Simulation summary

* ZrTiS4 (P2/m): SCAN+rVV10 volume of the unit cell 126.6 Å³, number of formula units Z 1
* LaBiO2Se (P21/m, monoclinic): DFT (PBEsol) conventional cell volume (Z = 2) 206.6 Å³
* ZnTl2 (I4/mcm, tetragonal): DFT (PBEsol) cell volume V 286.2 Å³, number of formula units Z 4
* CaY5Ag6 (Cmmm): r2SCAN meta-GGA cell volume V (24 atoms) 574.6 Å³, volume per atom 23.94 Å³
* Ca5N2SeS (Cm, monoclinic): r2SCAN meta-GGA volume of the conventional unit cell 385.1 Å³, number of formula units Z 2, volume per atom 21.40 Å³
* Au6CdZrSeS5 (P1): DFT (PBEsol) unit cell volume 325.6 Å³, number of atoms in the cell 14, volume per atom 23.26 Å³
* Te2MoS9 (Cmmm, orthorhombic): DFT (PBE) volume of the conventional unit cell 686.8 Å³, number of atoms in the cell 24, volume per atom 28.62 Å³
* LiCd2AlSe4 (I-42m): HSE06 hybrid DFT cell volume V (16 atoms) 416.7 Å³, volume per atom 26.05 Å³
* BaS2O6 (R3, rhombohedral): HSE06+D3(BJ) conventional cell volume (hexagonal axes) 524.4 Å³, number of atoms in the cell 27
* CoNi5 (P4/mmm, tetragonal): DFT (PBEsol) volume of the unit cell 62.31 Å³, number of atoms in the cell 6
* SnSbAsO6 (P312, trigonal): HISS unit cell volume (Z = 1) 118.6 Å³
* Lu4N2TeSSe (Cm, monoclinic): r2SCAN meta-GGA unit cell volume 392.0 Å³, number of formula units Z 2, volume per atom 21.78 Å³
* CdPbTeO6 (P312, trigonal): HSE06 hybrid DFT unit-cell volume (Z = 1) 121.4 Å³
* BaMn2Sb2 (I4/mmm, tetragonal): AM05 unit cell volume (10 atoms) 254.2 Å³
* MgAlNpO6 (P-31c, trigonal): r2SCAN meta-GGA conventional cell volume 202.5 Å³, number of atoms in the cell 18, volume per atom 11.25 Å³
* orthorhombic silver tantalate (Cmcm, orthorhombic): HSE06 hybrid DFT cell volume V (40 atoms) 486.8 Å³